Computed values

r2SCAN meta-GGA run on Pd2ZrSn [Fm-3m] finished: Pd 4d partial density of states at the Fermi level per eV per Pd atom = 0.23, Zr 4d partial density of states at the Fermi level per eV per Zr atom = 0.77, Sn 5s partial density of states at the Fermi level per eV per Sn atom = 0.021, Sn 5p partial density of states at the Fermi level per eV per Sn atom = 0.25
r2SCAN+rVV10 run on Fr3SbH2 [P-1] finished: formation energy = -0.3 eV atom⁻¹
r2SCAN meta-GGA run on Er2RuIn [P4/mmm] finished: occupation n_5p per In atom = 2.2, barycentre of the filled part of the In 5p band referenced to the Fermi energy = -2.18 eV
r2SCAN+D3(BJ) run on WVS2Se2 [P3m1] finished: wavenumber of the lowest-lying optical phonon at the Brillouin zone centre (negative if imaginary) = 26.80 cm^-1
DFT (PBEsol) run on 3R-copper indium oxide, [0001] axis strained uniaxially by +1% finished: wavenumber of the lowest-lying optical phonon at the Brillouin zone centre (negative if imaginary) = 124.9 cm^-1, mean κ_lat (T = 300 K) = 29.14 W/mK, in-plane (⊥ c) lattice thermal conductivity at 300 K = 24.47 W/mK, c-axis lattice thermal conductivity at 300 K = 38.49 W/mK, Tr(κ_L)/3 at 300 K with zero isotopic mass variance = 29.80 W/mK
r2SCAN shifted to the HSE06 gap run on CaReO4Cl [C2/m] finished: refractive index in the long-wavelength limit = 1.77, ε_∞ = 3.12, refractive index at 589 nm = 1.81, double refraction at long wavelengths = 0.007, double refraction for 589 nm light = 0.008, Abbe value = 27
r2SCAN meta-GGA run on Zr6TaRh5 [Immm] finished: bare conduction-electron plasma energy E_p = 3.66 eV, minimum unscreened ħω_p over polarizations = 3.21 eV, lowest plasmon frequency = 11.90 eV, plasmonic quality factor −ε_1/ε_2 at 633 nm = 0.30, total solar absorptance of an opaque surface = 36 %, luminous transmittance T_lum for a 10 nm thin film = 22 %
HSE06 hybrid DFT run on CuYIn [P6_3/mmc] finished: bulk elastic modulus = 71 GPa
r2SCAN meta-GGA run on Hf3GeN [Cmcm] finished: elastic tensor component C44 = 85.4 GPa, elastic tensor component C55 = 134 GPa, elastic tensor component C66 = 147 GPa
HSE06 hybrid DFT run on BaSr2O3 [Immm] finished: ε_∞ = 3.49, index of refraction = 1.87, birefringence = 0.007, below-gap reflectance = 0.092, high-frequency polarizability α_∞ = 12.0 Å³ per formula unit
r2SCAN+rVV10 run on Al2Te5 [I4/m], at 600 K finished: a-axis lattice thermal conductivity = 1.3 W/mK, κ_L along b = 1.3 W/mK, lattice thermal conductivity κ_l in the c direction = 2.0 W/mK
r2SCAN meta-GGA run on Ti2IrPd2PtAl2 [P-4m2] finished: L* = 70, a* (CIELAB colour) = -1, b* coordinate in CIELAB colour space = 0.00, C*_ab = 1